Simulation summary

Calculations on Sr₄MnTi₃O₁₂ (No. 166) with r2SCAN+U yield a cell volume (hexagonal axes, 60 atoms) of 701.4 Å³.
Calculations on MgPdGa (No. 187) with BEEF-vdW yield a cell volume of 51.49 Å³ and a number of formula units Z of 1.
Calculations on PtTe2 (P-3m1) with vdW-DF2 yield a cell volume of 89.66 Å³ and a number of atoms in the cell of 3.
With r2SCAN meta-GGA, we obtain for BSi₂P (No. 122) a cell volume of 243.2 Å³ and a number of atoms in the cell of 16.
Calculations on MgSc₂Si₂O₈ (No. 165) with MACE-MPA-0 (machine-learned potential) yield a cell volume (26 atoms) of 347.8 Å³.
With PET-OMat-S (machine-learned potential), we obtain for Mo₂WB₆ (No. 166) a cell volume (hexagonal axes) of 238.2 Å³, a number of atoms in the cell of 27 and a volume per atom of 8.821 Å³.
With DFT (PBEsol), we obtain for Cu₂CdSiSe₄ (No. 39) a cell volume of 711.9 Å³ and a number of formula units Z of 4.
Calculations on D022 MoNi₃ with DFT (PBEsol) yield a cell volume of 91.55 Å³ and a number of formula units Z of 2.
With HSE06 hybrid DFT, we obtain for α-tin selenide a cell volume of 219.4 Å³ and a number of formula units Z of 4.
With r2SCAN+SOC, we obtain for Zr₄Hf₄SiGe₃ (No. 107) a cell volume of 474.5 Å³ and a number of atoms in the cell of 24.
Calculations on ScPtAuIn (No. 216) with DFT (PBE) yield a cell volume (16 atoms) of 300.5 Å³.
Calculations on Cs₅Li₆Sc₃₆In₂₇Te₇₄ (No. 146) with r2SCAN+rVV10 yield a cell volume (hexagonal axes) of 13540 Å³, a number of formula units Z of 3 and a volume per atom of 30.50 Å³.
Calculations on β-mercury sulfide with Stillinger-Weber (force field) yield a cell volume (Z = 4) of 201.0 Å³.
With r2SCAN+rVV10, we obtain for NaAsTe2 (C2/c) a cell volume of 487.4 Å³ and a number of formula units Z of 4.
With RPBE, we obtain for MnZn (No. 221) (remark: not the ground state) a cell volume (Z = 1) of 28.31 Å³.
Calculations on InBP₂ (No. 160) with DFT (PBEsol) yield a cell volume (hexagonal axes) of 214.4 Å³ and a number of formula units Z of 3.
With rVV10, we obtain for U₂NBiS₂ (No. 115) a cell volume of 125.3 Å³ and a number of atoms in the cell of 6.
With DFT (PBE), we obtain for KLaZr₂O₆ (No. 225) a cell volume (40 atoms) of 577.4 Å³.
With r2SCAN meta-GGA, we obtain for La₂CoAgSb₄ (No. 129) a cell volume of 412.6 Å³, a number of formula units Z of 2 and a volume per atom of 25.79 Å³.
With r2SCAN meta-GGA, we obtain for Pt₂ZnGa₂ (No. 164) a cell volume of 80.76 Å³ and a number of formula units Z of 1.
With HSE06 hybrid DFT, we obtain for Sc₂BiO₂ (No. 139) a cell volume of 170.6 Å³ and a number of atoms in the cell of 10.
With r2SCAN meta-GGA, we obtain for NaRh2As2 (I4/mmm) a cell volume (10 atoms) of 192.4 Å³.
Calculations on HgCdSeTe (I212121) with optPBE-vdW yield a cell volume (16 atoms) of 540.9 Å³.
With r2SCAN meta-GGA, we obtain for HgCdS₂ (No. 115) a cell volume of 103.1 Å³ and a number of formula units Z of 1.
Calculations on AgAlTe2 (Pmn21) with DFT-LDA yield a cell volume (8 atoms) of 235.1 Å³.
With r2SCAN+U, we obtain for GaPuO₃ (No. 62) a cell volume (20 atoms) of 230.8 Å³.
Calculations on Ni₂ZnC (No. 225) with PET-OMat-S (machine-learned potential) yield a cell volume (Z = 4) of 162.9 Å³.
With MACE-MPA-0 (machine-learned potential), we obtain for Pu₂Pt (No. 62) a cell volume of 296.2 Å³ and a number of formula units Z of 4.
With r2SCAN meta-GGA, we obtain for HfLi₂Au₂Hg (No. 8) a cell volume (Z = 2) of 214.9 Å³.
With PBE+D3(BJ), we obtain for 1T-HfSe2 (P-3m1) a cell volume of 72.54 Å³, a number of formula units Z of 1 and a volume per atom of 24.18 Å³.
Calculations on magnesium germanium arsenide (MgGeAs₂) (No. 33) with r2SCAN meta-GGA yield a cell volume of 395.8 Å³ and a number of formula units Z of 4.
With DFT (PBEsol), we obtain for RhGaGe (No. 216) a cell volume of 200.5 Å³ and a number of formula units Z of 4.